First-principles data

Formula & Symmetry & Theory & Result \\
\hline
MoTa5W6 & Immm & r2SCAN meta-GGA & minimum tungsten–molybdenum bond distance d_min 2.76 Å; minimum tantalum–tungsten bond distance d_min 2.77 Å \\
B2GeS4 & Cccm & r2SCAN meta-GGA & minimum boron–sulfur bond distance d_min 1.92 Å; minimum germanium–sulfur bond distance d_min 2.88 Å \\
AlGaPt4 & Cmcm & r2SCAN meta-GGA & minimum platinum–aluminum bond distance d_min 2.54 Å; minimum platinum–gallium bond distance d_min 2.65 Å \\
CaO7Si2Ti & C2 & r2SCAN meta-GGA & minimum silicon–oxygen bond distance d_min 1.60 Å; minimum titanium–oxygen bond distance d_min 1.93 Å; minimum calcium–oxygen bond distance d_min 2.24 Å \\
FeCo6Ga3 & P21/m & r2SCAN meta-GGA & shortest Co–Co bond length 2.42 Å; minimum iron–cobalt bond distance d_min 2.42 Å; minimum cobalt–gallium bond distance d_min 2.44 Å \\
SiO2 & Cmce & r2SCAN meta-GGA & minimum silicon–oxygen bond distance d_min 1.60 Å \\
C18H6F18N2 & P-1 & r2SCAN+rVV10 & minimum carbon–hydrogen bond distance d_min 1.08 Å; minimum carbon–fluorine bond distance d_min 1.33 Å; minimum carbon–nitrogen bond distance d_min 1.33 Å; shortest C–C bond length 1.38 Å \\
CdGe2MgP4 & I-4 & r2SCAN meta-GGA & minimum germanium–phosphorus bond distance d_min 2.33 Å; minimum magnesium–phosphorus bond distance d_min 2.53 Å; minimum cadmium–phosphorus bond distance d_min 2.57 Å \\
NbNi9Y2 & P4/mmm & r2SCAN meta-GGA & minimum niobium–nickel bond distance d_min 2.54 Å; shortest Ni–Ni bond length 2.54 Å; minimum yttrium–nickel bond distance d_min 2.65 Å \\
C7H8O5 & C2/c & r2SCAN+rVV10 & minimum carbon–hydrogen bond distance d_min 1.09 Å; minimum carbon–oxygen bond distance d_min 1.21 Å \\
Pd12Pt3Zn & P4/mmm & r2SCAN meta-GGA & shortest Pd–Pd bond length 2.72 Å; minimum palladium–zinc bond distance d_min 2.72 Å; minimum palladium–platinum bond distance d_min 2.76 Å \\
AlPt2Sr & Pnma & r2SCAN meta-GGA & minimum platinum–aluminum bond distance d_min 2.46 Å; minimum strontium–platinum bond distance d_min 3.17 Å \\
Y2Rh2In3 & C2/m & r2SCAN meta-GGA & minimum rhodium–indium bond distance d_min 2.72 Å; minimum yttrium–rhodium bond distance d_min 2.96 Å \\
CoCu3O16P4 & Pm & r2SCAN meta-GGA & minimum phosphorus–oxygen bond distance d_min 1.50 Å; minimum copper–oxygen bond distance d_min 1.80 Å; minimum cobalt–oxygen bond distance d_min 1.90 Å \\
Sb3Sc2Zr3 & P6_3/mcm & r2SCAN meta-GGA & shortest Sc–Sc bond length 2.89 Å; minimum zirconium–antimony bond distance d_min 2.89 Å \\
BaSrPt4Sn2 & P-6m2 & r2SCAN meta-GGA & minimum platinum–tin bond distance d_min 2.70 Å; minimum strontium–platinum bond distance d_min 3.15 Å; minimum barium–platinum bond distance d_min 3.34 Å \\
Al2C2V3W & P3m1 & r2SCAN meta-GGA & minimum vanadium–carbon bond distance d_min 2.01 Å; minimum tungsten–carbon bond distance d_min 2.11 Å; minimum vanadium–aluminum bond distance d_min 2.72 Å \\
Mo5Ta & Cmmm & r2SCAN meta-GGA & shortest Mo–Mo bond length 2.72 Å; minimum tantalum–molybdenum bond distance d_min 2.76 Å \\
F6In3Sc & Fmmm & r2SCAN meta-GGA & minimum scandium–fluorine bond distance d_min 2.00 Å; minimum indium–fluorine bond distance d_min 2.51 Å \\
IrMg2Zn6 & P4_2/mnm & r2SCAN meta-GGA & minimum magnesium–zinc bond distance d_min 2.69 Å; minimum magnesium–iridium bond distance d_min 2.71 Å; shortest Zn–Zn bond length 2.71 Å \\
Ca2CdPSb & Cmc2_1 & r2SCAN+rVV10 & minimum cadmium–phosphorus bond distance d_min 2.66 Å; minimum cadmium–antimony bond distance d_min 2.78 Å; minimum calcium–phosphorus bond distance d_min 2.98 Å \\
CaGaPdY & Amm2 & r2SCAN meta-GGA & minimum palladium–gallium bond distance d_min 2.70 Å; minimum yttrium–gallium bond distance d_min 3.03 Å; minimum calcium–gallium bond distance d_min 3.05 Å \\
Fe2(C2O4)(HPO4)2·4H2O & P2_1/c & r2SCAN+U+rVV10 & minimum hydrogen–oxygen bond distance d_min 0.98 Å; minimum carbon–oxygen bond distance d_min 1.24 Å; minimum phosphorus–oxygen bond distance d_min 1.52 Å; minimum iron–oxygen bond distance d_min 1.95 Å \\
B10CdLa2O19 & C2 & r2SCAN meta-GGA & minimum boron–oxygen bond distance d_min 1.33 Å; minimum lanthanum–oxygen bond distance d_min 2.24 Å; minimum cadmium–oxygen bond distance d_min 2.31 Å \\